Simulation summary

At the r2SCAN shifted to the HSE06 gap level, Rb2HPO4 (P21) shows a photon energy hν at the 1 per micron onset of direct absorption of 7.26 eV, a calculated offset of the absorption onset above the band gap of 1.19 eV, a photon energy hν at the 10 per micron onset of direct absorption of 8.15 eV, a direct contribution to the absorption coefficient at 589 nm of 0.00 per μm and an ideal solar conversion efficiency of a 0.5 micron thick PV cell without phonon-assisted absorption of 0.0 %.